First-principles data

AM05 run on NbTiN2 in Pmc21 finished: volume = 10.2 Å³ per atom
MS-B86bl run on cubic Cu5Ag in F-43m finished: volume = 12.8 Å³ per atom
r²SCAN run on hexagonal Zr4InAsN2 in P-6m2 finished: volume = 16.7 Å³ per atom
GGA-PBEsol run on tetragonal K2BeGeTe4 in I-4 finished: volume = 32.7 Å³ per atom
GGA-PBEsol run on tetragonal ordered Cs0.5K0.5NaTe in P4mm finished: volume = 36.9 Å³ per atom
r2SCAN+U run on CrTiSbO6 in P42nm finished: volume = 10.7 Å³ per atom
r²SCAN run on SrMg3Rh in Pm-3m finished: volume = 25.7 Å³ per atom
PET-OMAD-S (machine-learned potential) run on trigonal SrW2O6 in P-31m finished: volume = 14.0 Å³ per atom
TM run on La3Tl3S3TeSe2 in Cm finished: volume = 30.9 Å³ per atom
r²SCAN run on tetragonal ScMg3In4 in I4/mmm finished: volume = 22.3 Å³ per atom
r²SCAN run on tetragonal V2AuCu in P4mm finished: volume = 13.9 Å³ per atom
PET-OMat-S (machine-learned potential) run on trigonal SrSiVBiO8 in P3 finished: volume = 14.1 Å³ per atom